Computed values

ZB indium phosphide was studied in GGA-PBEsol, where its unit cell volume equals 203.2 Å³ and its number of atoms in the cell equals 8.

Within GGA-PBEsol, K2Sn4SeS7 (P1) is found to have a unit cell volume of 407.0 Å³, a number of formula units Z of 1 and a volume per atom of 29.07 Å³.

P2H4Cl2 (P-1) was studied in r²SCAN+D4, where its unit cell volume (Z = 1) equals 131.8 Å³.

CrMnPt4Al2 (P4/mmm) was studied in HSE06 (remark: not the ground state), where its unit cell volume equals 117.5 Å³ and its number of formula units Z equals 1.

Bi12NiO20 (C2) was studied in r²SCAN+U, where its unit cell volume equals 1055 Å³ and its number of atoms in the cell equals 66.

Within r²SCAN, Fe7Al3 (R-3m) is found to have a unit cell volume (hexagonal axes) of 366.9 Å³ and a number of atoms in the cell of 30.

pyrochlore Lu2V2O7 (Fd-3m) was studied in r²SCANh, where its unit cell volume equals 964.5 Å³ and its number of atoms in the cell equals 88.

Within GAM, HfTi2Ga (Pmmm) is found to have a unit cell volume (4 atoms) of 71.39 Å³ and a volume per atom of 17.85 Å³.

Within GGA-PBE, Sr2TiSnO6 (P4/mmm) is found to have a unit cell volume (Z = 1) of 130.4 Å³.

FeZn3 (P4/mmm) was studied in r²SCAN, where its unit cell volume (4 atoms) equals 53.08 Å³ and its volume per atom equals 13.27 Å³.

ordered CdS0.25Se0.25Te0.5 (P3m1) was studied in HSE12, where its unit cell volume (8 atoms) equals 247.7 Å³.

Within r²SCAN+D3(BJ), C6H2Br4 (P21/c) is found to have a unit cell volume of 434.4 Å³ and a number of atoms in the cell of 24.

Pd2AgSn4 (C2/m) was studied in PET-OMAD-S (machine-learned potential), where its unit cell volume (Z = 2) equals 301.8 Å³.

Within r²SCAN+D4, Sc2Al2Te5 (P63/mmc) is found to have a unit cell volume of 535.9 Å³ and a number of atoms in the cell of 18.

Ag3AsS2Te2 (C2) was studied in GGA-PBEsol, where its unit cell volume (16 atoms) equals 386.8 Å³ and its volume per atom equals 24.18 Å³.

Within BLYP, ordered Mg0.75Zn0.25O (Pmmm) is found to have a unit cell volume of 80.68 Å³, a number of atoms in the cell of 8 and a volume per atom of 10.09 Å³.